DFT results

We ran r²SCAN on PtNa2H4 (No. 139) and found that its mean phonon frequency (Na) is 156 cm-1, its mean phonon frequency (Pt) is 87 cm-1 and its mean phonon frequency (H) is 1117 cm-1.
When the β-Al1.25In0.25Ga0.5O3–β-(AlxGa1−x)2O3 (x = 0.375) heterointerface, strained to β-Ga2O3 (010) is calculated with a dielectric-dependent hybrid + spin-orbit coupling, the electron barrier from the first layer into the second is 0.011 eV, the calculated first layer's gap is 5.919 eV and the calculated second layer's gap is 5.781 eV.
We ran r²SCAN on GaFeB (No. 141) and found that its formation energy is -0.1 eV per atom.
We ran GGA-PBEsol on IrMoNb2 (No. 225) and found that its volume is 16 Å³ per atom.
We ran r²SCAN on AlMnGd3S7 (No. 173) and found that its field gradient Vzz (Gd) is -11.2 ×10²¹ V/m², its field gradient's asymmetry (Gd) is 0.32, its quadrupole coupling size (Gd) is 343 MHz, its highest NQR line (Gd) is 174 MHz, its field gradient Vzz (Mn) is -0.22 ×10²¹ V/m² and its field gradient's asymmetry (Mn) is 0.02.
When Ga3Al2P2Sb3 (R3m) is calculated with r²SCAN, the lattice constant a is 4.156 Å, the lattice constant c is 51.01 Å, the density is 4.507 g/cm³ and the mean distance to the nearest neighbour is 2.483 Å.
When RhW (No. 51) is calculated with GGA-PBEsol, the bulk modulus is 320 GPa.
When a cobalt dopant on a carbon site (CoC) in 3C-silicon carbide is calculated with r²SCAN with HSE06 band edges (remark: further charges may be stable), the transition level above valence band (+2/+1) is 0.57 eV and the transition level below conduction band (+2/+1) is 1.66 eV.